{"formula": "Ti2MoAl3", "sg": "Cmmm", "xc": "r²SCAN", "unit cell volume (12 atoms) [Å³]": 187.1}
{"formula": "ScHf3Zr2", "sg": "P-62m", "xc": "r²SCAN", "conventional cell volume (6 atoms) [Å³]": 137.6, "volume per atom [Å³]": 22.93}
{"formula": "LaIr2Ga2", "sg": "I4/mmm", "xc": "vdW-DF", "volume of the unit cell [Å³]": 200.5, "number of atoms in the cell": 10}
{"formula": "Ca2Os2Ge2C", "sg": "C2/m", "xc": "PBEsol", "volume of the conventional unit cell (Z = 2) [Å³]": 248.8, "volume per atom [Å³]": 17.77}
{"formula": "KSbSe2", "sg": "P2/c", "xc": "PBE", "cell volume (16 atoms) [Å³]": 554.3, "volume per atom [Å³]": 34.64}
{"formula": "FeRhCu2", "sg": "I-4m2", "xc": "MACE-MPA-0 (machine-learned potential)", "unit cell volume (Z = 2) [Å³]": 101.8}
{"formula": "ordered InP0.5As0.5", "sg": "I-42d", "xc": "PET-OMAD-S (machine-learned potential)", "unit-cell volume (16 atoms) [Å³]": 428.3}
{"formula": "Pb2BO3Br", "sg": "P321", "xc": "AM05", "unit cell volume [Å³]": 147.6, "number of formula units Z": 1}
{"formula": "MoTaC2", "sg": "P6_3/mmc", "xc": "r²SCAN", "conventional cell volume (Z = 2) [Å³]": 87.78, "volume per atom [Å³]": 10.97}
{"formula": "PtZrVTe6", "sg": "Cm", "xc": "r2SCAN+rVV10", "remark": "doubtful", "volume of the conventional unit cell [Å³]": 509.2, "number of formula units Z": 2}
{"formula": "boron nitride (BN)", "sg": "F-43m", "xc": "LDA", "volume of the unit cell [Å³]": 46.00, "number of atoms in the cell": 8}
{"formula": "NaAcPb2S4", "sg": "Fmmm", "xc": "HSE06", "cell volume V (Z = 4) [Å³]": 854.5, "volume per atom [Å³]": 26.70}
{"formula": "SrMg2Cu2Sn2", "sg": "R-3m", "xc": "r²SCAN", "unit cell volume (hexagonal axes, 21 atoms) [Å³]": 471.4}
{"formula": "Ga3In2P5", "sg": "R3m", "xc": "LDA", "unit cell volume (hexagonal axes) [Å³]": 652.5, "number of formula units Z": 3}
{"formula": "AgCuAl", "sg": "Ama2", "xc": "r2SCAN+SOC", "volume of the conventional unit cell (Z = 4) [Å³]": 172.4, "volume per atom [Å³]": 14.36}
{"formula": "MgHg2Te3", "sg": "Cc", "xc": "r²SCAN", "unit cell volume [Å³]": 837.4, "number of atoms in the cell": 24, "volume per atom [Å³]": 34.89}